orthorhombic CaHg₃STe₃ (Amm2, #38) / HSE06 hybrid DFT / cell volume V (Z = 2) 562.0 Å³
tetragonal intermetallic Ta₃Co₂Pd₂ (I4/mmm, #139) / r2SCAN meta-GGA / cell volume V 211.7 Å³ / number of formula units Z 2
AgSbS2 (P4mm) / r2SCAN meta-GGA / cell volume V 88.67 Å³ / number of atoms in the cell 4 / volume per atom 22.17 Å³
tetragonal strontium copper phosphide (SrCu₂P₄) (I4/mmm, #139) / r2SCAN meta-GGA / cell volume V (14 atoms) 257.9 Å³
cubic SnSi₃Ge₄ (P4̄3m, #215) / DFT-LDA / cell volume V 181.5 Å³ / number of formula units Z 1
trigonal technetium nitride (Tc₃N) (P3̄m1, #164) / r2SCAN meta-GGA / cell volume V (8 atoms) 95.44 Å³
monoclinic C₁₄H₁₀N₂ (P2₁/c, #14) / r²SCAN+D4 / cell volume V 469.2 Å³ / number of formula units Z 2
rock-salt LaS (Fm-3m) / vdW-DF2 / cell volume V (Z = 4) 220.2 Å³ / volume per atom 27.52 Å³